Formula  Space group  Method  Theoretical electronic band gap [eV]
δ-aluminium oxyhydroxide  Pmn2_1  DFT-HSE06  7.95